Formula	Symmetry	Theory	Remark	Result
triclinic silver ruthenium chloride (AgRuCl$_4$)	P$\bar{1}$	hybrid DFT (HSE06)	-	theoretical minimum vertical gap between the valence and conduction bands 1.64 eV
Cs2HoF5	Pnma	hybrid DFT (HSE06)	4f levels left out	theoretical minimum vertical gap between the valence and conduction bands 8.80 eV
tetragonal francium sodium hydride (FrNaH$_2$)	P4/nmm	hybrid DFT (HSE06)	-	theoretical minimum vertical gap between the valence and conduction bands 3.67 eV; bandgap calculated with spin–orbit coupling (SOC) 3.44 eV; theoretical lowest direct energy gap with spin–orbit effects 3.64 eV
monoclinic scandium tungstate	P2/c	hybrid DFT (HSE06)	-	theoretical minimum vertical gap between the valence and conduction bands 4.87 eV; bandgap calculated with spin–orbit coupling (SOC) 4.84 eV; theoretical lowest direct energy gap with spin–orbit effects 4.85 eV
double perovskite Ca$_2$LuNbO$_6$	-	hybrid DFT (HSE06)	-	theoretical minimum vertical gap between the valence and conduction bands 5.01 eV; bandgap calculated with spin–orbit coupling (SOC) 4.98 eV
triclinic C$_6$H$_8$O$_4$	P$\bar{1}$	r2SCAN+rVV10	-	theoretical minimum vertical gap between the valence and conduction bands 3.42 eV
Cs2PbI3Cl	Immm	r2SCAN+rVV10	-	theoretical minimum vertical gap between the valence and conduction bands 2.22 eV; bandgap calculated with spin–orbit coupling (SOC) 1.47 eV
CuSbTeSe	P3m1	hybrid DFT (HSE06)	-	theoretical minimum vertical gap between the valence and conduction bands 1.17 eV; theoretical density 6.21 g/cc